Calculated properties

GeSi2O6 (C222) | DFT (PBEsol) | cell volume (18 atoms) 263.3 Å³
B2 ZrPt | DFT-LDA | cell volume 35.53 Å³ | number of atoms in the cell 2 | volume per atom 17.76 Å³
YLuS3 (Cmcm) | PET-OMat-S (machine-learned potential) | cell volume (Z = 4) 441.3 Å³
Ti2VRh9 (P4/mmm) | r2SCAN meta-GGA | cell volume 165.2 Å³ | number of formula units Z 1